Sr2TeI2 [#164], T = 300 K by r²SCAN+rVV10 => median free path (heat carriers) 25 nm, median speed (heat carriers) 1.3 km/s, median lifetime (heat carriers) 17 ps
Fe15GaAl4 [P4/mmm] by r2SCAN => computed band gap 0.00 eV
yttrium monoaluminate [#26] by r2SCAN (remark: signs depend on the cell's orientation) => second-harmonic coefficient (d33) 0.88 pm/V, second-harmonic coefficient (d31) -0.55 pm/V, second-harmonic coefficient (d32) -0.07 pm/V
RbKPuBr6 [#163] by r²SCAN+rVV10 => formation energy -1.77 eV/atom
KLuSiS4 [#4] by HSE06 => computed band gap 3.99 eV
hafnium(IV) silicate [#141], Si_Hf–Si_Hf complex by PBE0 (remark: Si_Hf–Si_Hf(+4) may not be converged) => transition level above valence band (+4/+3) 0.42 eV
cubic CuI(110)/tetragonal AlInAs2(100) [zincblende (110)] heterojunction, lattice match 3 by r²SCAN+rVV10 with HSE06 band edges (remark: this method missed its lab check) => valence offset (film less substrate) 0.29 eV, conduction offset (film less substrate) 1.45 eV
SrSn(PO4)2 [#15], (100) face, outermost layer half a plane of Sr, subsurface O, from the bulk band edges by r2SCAN => surface electron affinity 0.24 eV
Ti2As3Se [#99] by r2SCAN => net magnetic moment 0.00 μB/atom
CoPd3Cu [C2/m] by r2SCAN => density 10.8 g/cm³
HfZrVS6 [R3] by rVV10 => density of states within about 0.2 eV of the Fermi level 0.547 states/eV per atom, spin polarisation near the Fermi level 97.15 %, largest spin moment on one atom 1.051 μB
CsBaNiCl6 [I-4m2] by r²SCAN+U+rVV10 => net magnetic moment 0.11 μB/atom
Ba2Mg(OH)6 [P21/c] by r2SCAN => nearest neighbours (O–H) 0.96 Å, nearest neighbours (Mg–O) 2.06 Å, nearest neighbours (Ba–O) 2.70 Å
Zr8Pd3Zn [#123] by r2SCAN => electrons per atom (filled shells, Zr 4d) 3.1, band centre from the Fermi level (filled shells, Zr 4d) -1.69 eV, electrons per atom (filled shells, Pd 4d) 9.2, band centre from the Fermi level (filled shells, Pd 4d) -3.83 eV, electrons per atom (filled shells, Zn 3d) 9.9, band centre from the Fermi level (filled shells, Zn 3d) -7.34 eV
Cs3LiTi7O16 [#1], N_O defect, 1a (0.45, 0.33, 0.58) by r²SCAN with HSE06 band edges (remark: further charges may be stable) => unpaired electrons (charge +3) 0.00, unpaired electrons (charge +2) 1, unpaired electrons (charge -1) 0.00
KTb2CuS4 [#63], (001) face, outermost layer half a plane of KCuS, subsurface S, from the bulk band edges by r2SCAN (remark: 4f levels left out) => surface ionization energy 4.67 eV
TiAgGa [#129] by PET-MAD-S 1.6 (machine-learned potential) => volume 16.3 Å³/atom
C15H10Br2O [#2] by r²SCAN+rVV10 => nearest neighbours (H–O) 0.97 Å, nearest neighbours (C–H) 1.07 Å, nearest neighbours (C–C) 1.20 Å, nearest neighbours (C–O) 1.43 Å, nearest neighbours (C–Br) 1.90 Å
TiBi2 [#70] by r2SCAN => shear modulus 38.8 GPa, Young's modulus 99.9 GPa, Poisson ratio 0.29, density 10.6 g/cm³, hydrostatic bulk modulus 78.2 GPa, universal anisotropy index 0.28
Mn3SbTe3 [#176], 121Sb Mössbauer effect by r²SCAN+rVV10 => isomer shift against InSb (Sb) -1.90 mm/s, quadrupole coupling (Sb) 0.22 mm/s
Fm-3m NbN(100) on R-3m AgScO2(01-12) by r²SCAN+rVV10 with HSE06 band edges (remark: this method failed a lab check: a barrier's change between two metals on one substrate) => electron barrier 1.29 eV, hole barrier 2.23 eV
ordered GaSe0.5S0.5 [#164], 2D form, 2 monolayers by rev-vdW-DF2 => cleavage energy 0.25 J/m2
Sr4MgZn3Ge4 [#25] by PBEsol => volume 24.4 Å³/atom
Ge/Cd0.25Zn0.75Se interface grown on GaAs(110) by HSE06 + SOC => hole barrier from the first layer into the second 1.401 eV, computed first layer's gap 0.711 eV, computed second layer's gap 1.978 eV